{"formula": "rhombohedral GeBiSbTe₄", "sg": "R3m, No. 160", "case": "2D slab, layer number N = 1", "xc": "optB88-vdW", "cleavage energy [J/m²]": 0.42}